Compound, Symmetry, Method, Result
titanium tantalum zinc carbide Ti4Ta2Zn3C3, "C2/c, No. 15", r2SCAN meta-GGA, states at Fermi level with spin-orbit coupling 0.43 per eV per atom; cohesive energy with spin-orbit coupling 5.66 eV/atom
iron tantalum oxide Fe2Ta2O7, "C2/m, No. 12", r2SCAN+U, energy above hull 84 meV/atom; density 6.34 g/cm³; formation energy with spin-orbit coupling -2.523 eV/atom